Ru-Cu-Ga compound RuCuGa2 (space group Fm-3m, No. 225) by r²SCAN => net magnetic moment μ 0.00 μ_B/atom
LiBe2GaTe4 (lithium beryllium gallium telluride) (space group I-42m, No. 121) by r²SCAN => net magnetic moment μ 0.00 μ_B/atom
Fe-In compound Fe8In (space group C2/m, No. 12) by r²SCAN => net magnetic moment μ 2.39 μ_B/atom
ZrTi2Sb (zirconium titanium antimonide) (space group Cmcm, No. 63) by PBEsol => net magnetic moment μ 0.00 μ_B/atom
Ni2O12Rb2S3 langbeinite by r2SCAN+U (remark: the magnetic order is undecided) => net magnetic moment μ 0.00 μ_B/atom
CeAu2Mg (space group Fm-3m) by PBEsol => net magnetic moment μ 0.14 μ_B/atom
Rh-Pd-Pt compound RhPd4Pt3 (space group Pmm2, No. 25) by r²SCAN => net magnetic moment μ 0.49 μ_B/atom
L12 Ni3Pt, -1.5% uniaxial strain along [110] by PBEsol+SOC => net magnetic moment μ 0.53 μ_B/atom; vs experimental value: unstrained Ni3Pt (Cu3Au type (L1_2), ordered, Pm-3m): saturation moment per atom 0.38 μB (annealed, ordered; extrapolated to 0 K)
Cr5Ge3 (chromium germanide) (space group I4/mcm, No. 140) by revTPSS (remark: in its own antiferromagnetic order) => net magnetic moment μ 0.00 μ_B/atom
KNa2GdBr6 (space group R3) by r2SCAN+rVV10 => net magnetic moment μ 0.70 μ_B/atom
Nb3VAu4 (space group I4/mmm) by PBEsol+SOC => net magnetic moment μ 0.12 μ_B/atom
ZnSnP2 (zinc tin phosphide) (space group Pna21, No. 33) by r2SCAN+rVV10 => net magnetic moment μ 0.00 μ_B/atom
Sr2NiScPO3 (space group P4/nmm) by r²SCAN => net magnetic moment μ 0.00 μ_B/atom
BaFePtO6 (barium iron platinum oxide) (space group P-31c, No. 163), on the lattice of BaRuPtO6 by HSE06 => net magnetic moment μ 0.22 μ_B/atom
CsRbIrF6 (cesium rubidium iridium fluoride) (space group P312, No. 149) by r²SCAN => net magnetic moment μ 0.11 μ_B/atom
YCo3Ag3 (space group P4/nmm) by r²SCAN => net magnetic moment μ 0.77 μ_B/atom